[r2SCAN] hexagonal IrZr6Ge2 (space group P-62m, hexagonal): formation energy = -0.73 eV/atom
[r2SCAN] Cu2BeSiS4 (space group I-42m), neutral S vacancy, S-rich: ΔE_f = 2.85 eV
[HSE06+SOC] monoclinic Zn2HgSe3 (space group Cc, monoclinic), p-type carriers: absolute Seebeck coefficient S(T = 600 K) at doping level N = 1e+18 cm⁻³ = 595 μV/K, absolute Seebeck coefficient S(T = 600 K) at doping level N = 1e+19 cm⁻³ = 398 μV/K, absolute Seebeck coefficient S(T = 600 K) at doping level N = 1e+20 cm⁻³ = 213 μV/K, absolute Seebeck coefficient S(T = 600 K) at doping level N = 1e+21 cm⁻³ = 83 μV/K
[r2SCAN] hexagonal Al6Mg2CaO12 (space group P-6, hexagonal): B/G ratio = 1.58, v_l = 10.1 km s⁻¹, transverse speed of sound = 5.89 km s⁻¹, v_m = 6.53 km s⁻¹, θ_D = 940 K, minimum lattice thermal conductivity = 2.8 W/m-K
[the filling of voids (a learned potential's choice of filling)] triclinic V2Y5O12 (space group P-1, triclinic): number of Li atoms inserted per formula unit = 1
[r2SCAN, with a core hole] trigonal NbAl3Li4O8 (space group P3m1, trigonal): mean O 1s core-level binding energy from core-hole calculations = 531.54 eV, site-to-site spread in O 1s binding energy (max − min) = 1.25 eV
[r2SCAN] tetragonal Ag4Pd2Y (space group I4/mmm, tetragonal): lowest zone-centre optic mode frequency (negative when imaginary) = 57.35 cm-1
[r2SCAN+rVV10] monoclinic C13H17FO2 (space group C2, monoclinic): conduction-band density-of-states effective mass = 5.4 m0, effective conduction band density of states (300 K) = 3.2e+20 cm^-3, energy difference between the first and second conduction bands = 0.09 eV, effective hole mass for density of states calculations = 16 m0, N_V (300 K) = 1.6e+21 cm^-3, energy separation ΔE to the next valence band = 0.00 eV